Computed values

1. Ca5AuZn2 (I4/mcm): DFT (r2SCAN) volume 28 Å³/atom